{"compound": "Pt₄Al", "space_group": "I4/m", "method": "PBE", "cell volume (Z = 2) [Å³]": 153.5}
{"compound": "NaRb₃H₄", "space_group": "C2", "method": "PBE", "cell volume [Å³]": 773.6, "number of formula units Z": 4}
{"compound": "Cu₂MgZnP₄O₁₄", "space_group": "C2", "method": "r2SCAN", "cell volume [Å³]": 472.5, "number of atoms in the cell": 44}
{"compound": "Mn₃Fe₃BP₂", "space_group": "P6̄2m", "method": "PBE", "cell volume (Z = 1) [Å³]": 96.39}
{"compound": "C₁₈H₁₀F₂N₂O₄", "space_group": "P1̄", "method": "vdW-DF3-opt1", "cell volume [Å³]": 348.1, "number of formula units Z": 1, "volume per atom [Å³]": 9.670}
{"compound": "NaBaNiGa", "space_group": "Cmcm", "method": "PBEsol", "cell volume (16 atoms) [Å³]": 467.0}
{"compound": "MnNi₂Al", "space_group": "Fm3̄m", "method": "CHGNet 0.3.0 (machine-learned potential)", "cell volume (Z = 4) [Å³]": 193.0, "volume per atom [Å³]": 12.06}
{"compound": "NaCl-type UBi", "method": "r2SCAN", "cell volume (8 atoms) [Å³]": 276.3}
{"compound": "HfMoC2", "space_group": "R3m", "method": "BLYP", "cell volume (hexagonal axes, 12 atoms) [Å³]": 143.1, "volume per atom [Å³]": 11.93}
{"compound": "type-II clathrate Na₃Si₁₇", "method": "RPBE", "cell volume [Å³]": 3291, "number of formula units Z": 8, "volume per atom [Å³]": 20.57}
{"compound": "V₄SiTe₈", "space_group": "F4̄3m", "method": "optPBE-vdW", "cell volume [Å³]": 1341, "number of formula units Z": 4}
{"compound": "Rb2LuCl5", "space_group": "C2/m", "method": "PBE", "cell volume [Å³]": 1041, "number of atoms in the cell": 32, "volume per atom [Å³]": 32.54}
{"compound": "Al₂Ir", "space_group": "Pmmm", "method": "PBEsol", "cell volume (Z = 2) [Å³]": 84.81}
{"compound": "NaLi₇Zn₄Se₄S₄", "space_group": "P3m1", "method": "r2SCAN", "cell volume [Å³]": 367.0, "number of atoms in the cell": 20, "volume per atom [Å³]": 18.35}
{"compound": "Y₃BeBS₇", "space_group": "P6₃", "method": "r2SCAN", "cell volume (Z = 2) [Å³]": 479.8}
{"compound": "Rb₂NaSbO₄", "space_group": "I4̄", "method": "B1WC", "cell volume [Å³]": 312.8, "number of formula units Z": 2, "volume per atom [Å³]": 19.55}
{"compound": "Ge₃Si", "space_group": "Imm2", "method": "OFR2", "cell volume [Å³]": 348.9, "number of formula units Z": 4}
{"compound": "CoO₂", "space_group": "C2/m", "method": "r2SCAN+U+rVV10", "cell volume [Å³]": 59.52, "number of atoms in the cell": 6, "volume per atom [Å³]": 9.920}
{"compound": "Sc₃Cu₂Cd", "space_group": "P4/mmm", "method": "r2SCAN", "cell volume (6 atoms) [Å³]": 111.4, "volume per atom [Å³]": 18.56}
{"compound": "Ag₂InBSe₄", "space_group": "I4̄", "method": "r2SCAN", "cell volume [Å³]": 375.5, "number of formula units Z": 2}
{"compound": "InHBr", "space_group": "Immm", "method": "r2SCAN", "remark": "doubtful: it relaxed to a cell whose proportions differ from the given one's by over 8%", "cell volume [Å³]": 374.6, "number of atoms in the cell": 12}
{"compound": "Ni₃ZnB", "space_group": "Pm3̄m", "method": "SevenNet-0 (machine-learned potential)", "cell volume (Z = 1) [Å³]": 56.10, "volume per atom [Å³]": 11.22}
{"compound": "CrBrCl₂", "space_group": "Cmcm", "method": "r2SCAN", "cell volume [Å³]": 434.1, "number of formula units Z": 4}
{"compound": "HfPd₆Pt", "space_group": "P4/mmm", "method": "r2SCAN", "cell volume (Z = 1) [Å³]": 123.4, "volume per atom [Å³]": 15.43}
{"compound": "BeV2O6", "space_group": "C2", "method": "r2SCAN", "cell volume [Å³]": 211.0, "number of atoms in the cell": 18}
{"compound": "Hf₂ZrC₃", "space_group": "P3̄m1", "method": "PBE", "cell volume (Z = 1) [Å³]": 76.45}
{"compound": "Tl2BaSnSe4", "space_group": "I-42m", "method": "r2SCAN", "cell volume (Z = 2) [Å³]": 498.4}
{"compound": "Ca₃Rh₂Ga₄", "space_group": "C2/m", "method": "r2SCAN", "cell volume (Z = 2) [Å³]": 378.4, "volume per atom [Å³]": 21.02}
{"compound": "K₂GeI₄", "space_group": "Fmmm", "method": "r2SCAN", "cell volume [Å³]": 1218, "number of atoms in the cell": 28}
{"compound": "FeSi4As4", "space_group": "P1", "method": "PBEsol", "cell volume [Å³]": 158.8, "number of formula units Z": 1}
{"compound": "Hf₂TaSe₃Te₃", "space_group": "P3m1", "method": "rVV10", "cell volume [Å³]": 245.8, "number of atoms in the cell": 9}
{"compound": "Zr₄Ga₃Al", "space_group": "Pmm2", "method": "r2SCAN+SOC", "cell volume [Å³]": 155.5, "number of formula units Z": 1}